{"formula": "Nb4Cr2C3P3", "sg": "C2/c", "xc": "DFT (r2SCAN)", "net moment [μB per atom]": 0.4}
{"formula": "K3BaNb2Mo2O12", "sg": "Fdd2", "xc": "DFT (r2SCAN)", "net moment [μB per atom]": 0.0}